Simulation summary

[r²SCAN+rVV10] BaAsN (space group P-6m2): average QTAIM charge of Ba = 1.37 e, average QTAIM charge of As = -1.03 e, average QTAIM charge of N = -0.33 e
[r2SCAN] Ba6Cu3N5 (space group #105): average QTAIM charge of Ba = 1.29 e, average QTAIM charge of Cu = 0.16 e, average QTAIM charge of N = -1.64 e
[r2SCAN] Cu3SbF12 (space group Im-3m): average QTAIM charge of Cu = 1.62 e, average QTAIM charge of Sb = 3.43 e, average QTAIM charge of F = -0.69 e
[r2SCAN] Ni6Ge2P (space group P-62m): average QTAIM charge of Ni = 0.05 e, average QTAIM charge of Ge = 0.04 e, average QTAIM charge of P = -0.41 e
[r2SCAN] Ge5Rh3Sr2 (space group #72): average QTAIM charge of Sr = 1.36 e, average QTAIM charge of Rh = -0.73 e, average QTAIM charge of Ge = -0.11 e
[r2SCAN] NdCr2Si2 (space group I4/mmm): average QTAIM charge of Nd = 1.48 e, average QTAIM charge of Cr = 0.46 e, average QTAIM charge of Si = -1.20 e
[r²SCAN+U] AmBa2MoO6 (space group #12): average QTAIM charge of Ba = 1.58 e, average QTAIM charge of Am = 2.09 e, average QTAIM charge of Mo = 2.57 e, average QTAIM charge of O = -1.30 e
[r²SCAN+rVV10] C4H12FNO4Os (space group Aem2): average QTAIM charge of N = -1.06 e, average QTAIM charge of H = 0.09 e, average QTAIM charge of Os = 2.90 e, average QTAIM charge of C = 0.22 e, average QTAIM charge of O = -0.77 e, average QTAIM charge of F = -0.76 e
[r²SCAN+rVV10] RbBiS2 (space group R-3m): average QTAIM charge of Rb = 0.80 e, average QTAIM charge of Bi = 1.38 e, average QTAIM charge of S = -1.09 e
[r2SCAN] Ga2Mg8Pt (space group #12): average QTAIM charge of Mg = 1.44 e, average QTAIM charge of Pt = -4.80 e, average QTAIM charge of Ga = -3.37 e
[r2SCAN] Cr9In7S24 (space group #8): average QTAIM charge of In = 1.39 e, average QTAIM charge of Cr = 1.42 e, average QTAIM charge of S = -0.94 e
[r2SCAN] CaCu2In5 (space group #71): average QTAIM charge of Ca = 1.43 e, average QTAIM charge of Cu = -0.52 e, average QTAIM charge of In = -0.08 e